{"formula": "Fe1 Pt2", "sg": "P6̄2m, #189", "xc": "GGA-PBEsol", "unit cell volume (9 atoms) [Å³]": 126.5}
{"formula": "Mg1 Pb2 S4 Sn1", "sg": "P2/m, #10", "xc": "PET-OMat-S (machine-learned potential)", "unit cell volume [Å³]": 194.1, "number of formula units Z": 1, "volume per atom [Å³]": 24.26}
{"formula": "As2 Ga1 In1 O8", "sg": "C2, #5", "xc": "LDA", "unit cell volume [Å³]": 328.3, "number of formula units Z": 2}
{"formula": "Al1 Lu2 O6 Ti1", "sg": "I4/m, #87", "xc": "MACE-MPA-0 (machine-learned potential)", "unit cell volume [Å³]": 211.5, "number of atoms in the cell": 20}